[PBEsol] Ge3Si (R3m): lowest zone-center optical phonon frequency (negative if imaginary) = 65.02 1/cm, average linear CTE at room temperature = 5.524 ppm/K, linear thermal expansion coefficient perpendicular to the c axis at room temperature = 5.420 ppm/K, linear thermal expansion coefficient parallel to the c axis at room temperature = 5.730 ppm/K, mode-averaged Grüneisen parameter at room temperature = 0.730, molar heat capacity at constant pressure and 300 K = 89.80 J/(mol K)
[r2SCAN] La2Ag4InSn3 (#115): E_above_hull = 23 meV atom⁻¹, cohesion energy = 3.62 eV atom⁻¹, density of states at the Fermi level = 0.36 per eV per atom, bare Sommerfeld coefficient = 8.6 mJ/(mol K²), density ρ = 8.01 g/cm³, energy of formation including the spin-orbit interaction = -0.468 eV atom⁻¹